First-principles data

formula; symmetry; functional; result
Sr3Au2Zn3; Cmcm; DFT (r2SCAN); "unit-cell volume 854.4 Å³; number of atoms in the cell 32"
LaMgHfAs3; P21/m; DFT-PBEsol; unit-cell volume (12 atoms) 269.9 Å³
RuPd4PtSi3; Amm2; MACE-MPA-0 (machine-learned potential); unit-cell volume (Z = 2) 257.9 Å³
CrAlO2Cl2; Pmm2; rev-vdW-DF2; "unit-cell volume 92.29 Å³; number of formula units Z 1"
ZrWN; Cm; DFT (LDA); "unit-cell volume 239.8 Å³; number of atoms in the cell 18"
MnBe; Pm-3m; DFT (r2SCAN); "unit-cell volume 20.26 Å³; number of formula units Z 1"
Ga5P2AsSb2; R3m; MACE-MPA-0 (machine-learned potential); "unit-cell volume (hexagonal axes) 744.2 Å³; number of atoms in the cell 30"
SrCaMgPSb; Cmc21; DFT (r2SCAN); "unit-cell volume 573.9 Å³; number of atoms in the cell 20"